| crystal | space group | system | theory | remark | result |
|---|---|---|---|---|---|
| diamond cubic Si | Fd-3m | vacancy | r²SCAN with HSE06 band edges | In silicon so small a cell misses the pairing of the vacancy's bonds, so +1 comes out stable, which it isn't, and in r2SCAN the levels were 0.4 eV off | luminescence band width at room temperature for capture of an electron by the defect with charge +1 0.32 eV |
| ordered Mg0.75Zn0.25O | Pm-3m | Mg vacancy | r²SCAN with HSE06 band edges | further charges may be stable | luminescence band width at room temperature for capture of an electron by the defect with charge -1 0.73 eV |
| α-Mg2V2O7 | P21/c | Pm on Mg's site, site 4e at 0.31 0.11 0.18 | r²SCAN with HSE06 band edges | further charges may be stable | FWHM at room temperature of the luminescence from hole capture by a centre of charge 0 0.46 eV |
| Sr2In2O5 | C2/m | Li on the Sr site | r²SCAN with HSE06 band edges | further charges may be stable | luminescence band width at room temperature for capture of an electron by the defect with charge 0 0.57 eV |
| AgZn2InTe4 | I-42m | F on Te's site | r²SCAN+rVV10 with HSE06 band edges | - | FWHM at room temperature of the luminescence from hole capture by a centre of charge 0 0.43 eV |
| monoclinic HfO2 | - | Mg in an interstitial position | r²SCAN with HSE06 band edges | further charges may be stable | FWHM at room temperature of the luminescence from hole capture by a centre of charge +1 0.62 eV |
| Bi2GeO5 | Cmc21 | Ge self-interstitial | DD-RSH-CAM | further charges may be stable | FWHM at room temperature of the luminescence from hole capture by a centre of charge +3 0.75 eV |
| HgBeSe2 | Pna21 | Be vacancy | r²SCAN with HSE06 band edges | - | luminescence band width at room temperature for capture of an electron by the defect with charge -1 0.38 eV |